Simulation summary

Within r2SCAN meta-GGA, LaCuSiH (P4/nmm) is found to have a cell volume of 131.2 Å³, a number of formula units Z of 2 and a volume per atom of 16.40 Å³.
Ag2HgSiTe4 (I-42m) was studied in DFT (PBE), where its unit cell volume equals 517.4 Å³ and its number of formula units Z equals 2.
Within PET-OMat-S (machine-learned potential), CoCu (C2/m) is found to have a unit cell volume (Z = 4) of 90.84 Å³.
anti-CdCl2-type Y₂C was studied in vdW-DF3-opt2, where its unit cell volume (hexagonal axes, 9 atoms) equals 201.8 Å³.
Y2PTe (R-3m) was studied in DFT-LDA, where its unit cell volume (hexagonal axes) equals 291.6 Å³ and its number of atoms in the cell equals 12.
GaAl2Sb3 (Imm2) was studied in r2SCAN meta-GGA, where its volume of the unit cell (Z = 2) equals 352.2 Å³.
Within r2SCAN meta-GGA, LaRuAsO (P4/nmm) is found to have a cell volume V (8 atoms) of 145.8 Å³.
GeSi₉ (Cm) was studied in GFN1-xTB (tight binding), where its cell volume equals 444.1 Å³ and its number of atoms in the cell equals 20.
BaAs₂ (P6/mmm) was studied in PW91, where its unit cell volume equals 87.13 Å³, its number of atoms in the cell equals 3 and its volume per atom equals 29.04 Å³.
Within r2SCANh, PdGe₁₁O₂₄ (P1̄) is found to have a volume of the conventional unit cell (72 atoms) of 657.4 Å³.
NbRu₂Al (P4/mmm) was studied in MACE-MPA-0 (machine-learned potential), where its unit-cell volume (Z = 1) equals 59.78 Å³.
Within DFT-LDA, BaSrF₄ (P4/mmm) is found to have a cell volume of 101.1 Å³ and a number of atoms in the cell of 6.